Calculated properties

compound; symmetry; theory; remark; magnetic moment [μB/formula unit]
tetragonal Co2H12Mg3; P-4m2; r²SCAN; -; 0.00
Sc6RuBi2; P-62m; r²SCAN; the magnetic order is undecided; 0.67
hexagonal S3SbSc4; P63/mmc; r²SCAN; -; 0.00
orthorhombic Co6FeNiPd2; Amm2; GGA-PBEsol; another spin order may be lower; 13.89